crystal  space group  case  functional  remark  result
Mo3O12Y2  C2/c  -  r²SCAN  -  bulk modulus divided by modulus of rigidity 2.29; longitudinal speed of sound 5.10 km/s; S-wave velocity VS 2.68 km/s; average sound speed v_avg 3.00 km/s; ΘD 376 K; glass limit of κ_lat 1.0 W m-1 K-1
amorphous Sr20Ti20O60  -  Si(Ti) center, site-averaged, EF at the VBM, chemical potentials referenced to elemental Si and ω-Ti  r²SCAN  the same calculation in HSE06 failed its lab check; a learned potential made the glass  E_f (q = +1) 0.65 eV; E_f (q = 0) 0.87 eV; E_f (q = -1) 4.24 eV; E_f (q = -2) 7.81 eV